Calculated properties

C14H14N4O3S [P21, No. 4] by r²SCAN+rVV10 => E_hull 180 meV per atom, E_coh 4.99 eV per atom, crystallographic density D_x 1.58 g/cm³
monoclinic InSe, indium monovacancy by r²SCAN+rVV10 with HSE06 band edges (remark: further charges may be stable) => charge-state transition level (1-/2-) referenced to the VBM 0.62 eV, charge-state transition level (1-/2-) under the CBM 0.95 eV, charge-state transition level (2-/3-) referenced to the VBM 0.99 eV, charge-state transition level (2-/3-) under the CBM 0.59 eV
SnGe2STe2 [P3m1, No. 156], at 2 GPa by r2SCAN => a-axis lattice constant 4.120 Å, unit cell dimension c 10.53 Å, crystallographic density D_x 5.913 g/cm³, nearest-neighbor distance averaged over all atoms 2.770 Å, shortest Ge–neighbor distance in the first coordination shell 2.802 Å, maximum first-shell bond length around germanium 3.171 Å
Ba2CeCdS5 [Cmc21, No. 36] by r²SCAN+rVV10 => Cd 4d-band center vs. VBM (occupied states) -7.42 eV, number of electrons in occupied 3p states per S atom 5.0, S 3p-band center vs. VBM (occupied states) -1.42 eV
Zr3GaC2 [P63/mmc, No. 194] by r2SCAN => bulk resistivity times mean free path along the axis where the product is largest 95.5 ×10⁻¹⁶ Ω m²
solid hydrogen peroxide (HO) [P41212] by PET-OMat-S+D3(BJ) (machine-learned potential) => softest optical mode frequency at q = 0 (negative if unstable) 96.63 1/cm
Cd2Zn4S2TeSe3 [Cm] by Stillinger-Weber (force field) => volume per atom 24 Å³ per atom
Cu2B2SeS3 [C2, No. 5], copper monovacancy, at the defect's most favorable μ limit by r²SCAN with HSE06 band edges => energy of formation for net charge 0 with the electron chemical potential at the VBM 0.71 eV, energy of formation for net charge -1 with the electron chemical potential at the VBM 0.80 eV